First-principles data

ordered Mg0.75Hg0.25Se (No. 31); r²SCAN+rVV10; energy offset between the first and second valence bands 0.00 eV
Al2Ga2P2BiSb (No. 25); HISS; softest optical mode frequency at q = 0 (negative if unstable) 58.11 cm^-1
Ga4Sr2Ba (No. 71); r2SCAN meta-GGA; rigidity modulus 21.0 GPa; modulus of elasticity 52.7 GPa; Poisson's coefficient ν 0.25; density 4.63 g/cm3; bulk modulus under hydrostatic loading 35.3 GPa; universal anisotropy index A^U 0.31
Mo6WNb (No. 123); r2SCAN meta-GGA; mean imaginary dielectric constant ε₂ due to interband transitions at wavelengths of 800 to 2500 nm 32
hafnon (HfSiO4), F_O-V_Hf pair; r2SCAN meta-GGA (remark: F_O–v_Hf(-5) has rearranged away from the named sites; the host may rearrange around F_O–v_Hf(-5); F_O–v_Hf(-5) may not be converged); metastable (4−/5−) defect level above the top of the valence band 5.31 eV
6H-perovskite CaBa3Sb2O9, mobile electrons; r²SCAN + SOC; peak τ-scaled power factor σS²/τ at 300 K 2.7 ×10¹⁰ W/(m K² s); peak τ-scaled power factor σS²/τ at 600 K 7.5 ×10¹⁰ W/(m K² s); peak τ-scaled power factor σS²/τ at 900 K 12 ×10¹⁰ W/(m K² s)
SiC2As4 (No. 224); DFT (PBEsol); softest optical mode frequency at q = 0 (negative if unstable) -222.2 cm^-1
NiRhVTa5 (No. 1), P1 order with 58% unlike pairs; HISS; electronic density of states near the Fermi level (within about 0.4 eV) 0.558 states/eV per atom